Calculations on Au2Sc [I4/mmm, no. 139] with PBEsol yield a cell volume V (6 atoms) of 107.0 Å³. With PBEsol, we obtain for AuTa5 [Cmmm, no. 65] a conventional cell volume (12 atoms) of 208.7 Å³ and a volume per atom of 17.39 Å³. With r2SCAN, we obtain for half-Heusler SnGaLi a volume of the conventional unit cell (12 atoms) of 253.2 Å³. Calculations on ZnLaAsO [R-3m, no. 166] with PBEsol yield a cell volume V (hexagonal axes) of 454.2 Å³, a number of formula units Z of 6 and a volume per atom of 18.93 Å³. Calculations on Au4Pt3Ni [R-3m, no. 166] with r2SCAN yield a unit-cell volume (hexagonal axes, 24 atoms) of 381.3 Å³. With PBEsol, we obtain for Zr2SiGeO8 [I-4, no. 82] a cell volume of 242.5 Å³ and a number of atoms in the cell of 24. With PBEsol, we obtain for CrCuOS [Pm, no. 6] a unit cell volume of 100.5 Å³ and a number of atoms in the cell of 8. With r2SCAN, we obtain for MnFe [Pm-3m, no. 221] a volume of the unit cell of 26.69 Å³ and a number of formula units Z of 1. Calculations on HfWO4 [P4/mmm] with PBE yield a conventional cell volume (Z = 1) of 62.78 Å³. With HSE06, we obtain for TiIn6 [Fm-3m] a unit cell volume (Z = 4) of 670.6 Å³. With r2SCAN+D3(BJ)-ATM, we obtain for K6OTe2 [Fm-3m, no. 225] a unit-cell volume of 1179 Å³ and a number of formula units Z of 4. With SevenNet-0 (machine-learned potential), we obtain for Zn2As2O7 [C2/c, no. 15] a conventional cell volume (Z = 4) of 584.4 Å³ and a volume per atom of 13.28 Å³.